With r2SCAN, we obtain for MgTiN2 in #166 an average volume per atom of 9.8 Å3/atom.